Compound & Symmetry & Method & Strongest infrared line [cm-1] & Strongest infrared line's intensity [km/mol] & Total infrared intensity [km/mol] & Highest polar longitudinal frequency [cm-1] & experimental value \\
\hline
F6 Mn1 Zn1 & R-3 & r2SCAN+U and HSE06 & 592 & 1417 & 2820 & 723 & - \\
Fe1 Ga1 O6 Sb1 & C2/c & r2SCAN+U and HSE06 & 533 & 1042 & 8726 & 738 & - \\
Cl1 F3 K1 Sb1 & Pbca & r²SCAN & 482 & 232 & 1414 & 575 & - \\
BaSrHfS4 & I4mm & r2SCAN+rVV10 and r2SCAN & 386 & 1674 & 5162 & 443 & - \\
Sc1 Se2 Tl1 & R-3m & r2SCAN+rVV10 and r2SCAN & 182 & 1299 & 1780 & 296 & - \\
O12 Ti1 V7 & P1 & r2SCAN+U and HSE06 & 467 & 3375 & 28988 & 728 & - \\
Bi1 O4 Ru1 & Pc & r2SCAN and PBEsol+U & 479 & 2282 & 12765 & 709 & - \\
Ag1 B2 F8 In1 & P-3 & r²SCAN & 1037 & 2900 & 4570 & 1123 & - \\
Au1 Cr4 Ga1 S8 & F-43m & r2SCAN and PBEsol+U & 348 & 2211 & 3559 & 382 & - \\
F1 O2 Sb1 & C2/c & r²SCAN & 802 & 620 & 2448 & 905 & - \\
Mo1 O6 Y2 & I4_1/acd & r²SCAN & 751 & 2068 & 7904 & 916 & - \\
Be3 Cd4 O12 Si3 Te1 & P-43n & r²SCAN & 913 & 4169 & 16551 & 1005 & - \\
Cs2CdBr4 (dicesium cadmium tetrabromide) & P2_1/c & r2SCAN+rVV10 and r2SCAN & 181 & 61.9 & 376 & 207 & - \\
Rh1 Sn1 Ta1 & F-43m & r²SCAN & 223 & 1051 & 1254 & 260 & - \\
SrZn2O3 & Immm & r²SCAN & 188 & 942 & 3576 & 647 & - \\
Ba1 F5 Ti1 & C2/c & r2SCAN+U and HSE06 & 541 & 865 & 2395 & 680 & - \\
Mg2CoNb2O8 & C2/c & r2SCAN+U and HSE06 & 668 & 1670 & 13201 & 865 & - \\
Li3Sb (lithium antimonide) & Fm-3m & r²SCAN & 164 & 1461 & 1528 & 342 & - \\
As2 Cu1 O8 Sr2 & C2/m & r2SCAN and HSE06 & 747 & 1396 & 5733 & 924 & - \\
C2H6N4O4PRb & Fdd2 & r2SCAN+rVV10 and r2SCAN & 3298 & 1903 & 13141 & 3564 & - \\
Ga2TeSeS & Cc & r2SCAN+rVV10 and r2SCAN & 383 & 280 & 1198 & 405 & - \\
AlN (aluminum nitride) & - & r²SCAN & 677 & 1350 & 2110 & 924 & zone-centre LO phonon 890 cm⁻¹ (hexagonal, single crystal, A1, infrared spectroscopy) \\
Ba3CaNb2O9 & P-3m1 & r²SCAN & 618 & 3385 & 18843 & 820 & - \\
Cd2 Hg1 Te3 & Cmc2_1 & r2SCAN+rVV10 and r2SCAN & 125 & 162 & 744 & 161 & - \\